Simulation summary

Task: estimate the r2SCAN meta-GGA result for δ-AuSn.
Answer: electron-phonon interaction constant λel-ph 0.55, share of the total EPC constant due to the three lowest-frequency phonon branches 53 %, superconducting transition temperature 0.74 K, Tc (anisotropic) 0.83 K, critical temperature Tc estimated with McMillan's equation 0.85 K and critical temperature Tc estimated with the Allen–Dynes equation 0.87 K
Experiment gives it a superconducting temperature of 1.25 K (B8_1).